Computed values

Formula, Space group, Case, Method, Isomer shift against CaSnO3 or SnO2 (Sn) [mm/s], Quadrupole splitting (Sn) [mm/s], Field gradient Vzz (Sn) [×10²¹ V/m²], Field gradient's asymmetry (Sn)
hexagonal Sc₃IrIn₃Sn₂, "P6̄2m, #189", Sn-119 Moessbauer spectrometry, DFT (r2SCAN), 1.74, 0.89, -10.7, 0.00